DFT results

According to r2SCAN, Ba4CoFeN4 (P21/m) has a volume of 22.4 Å³ per atom.

At the r2SCAN level, RaZrF6 (Fm-3m) shows a volume of 25.9 Å³ per atom.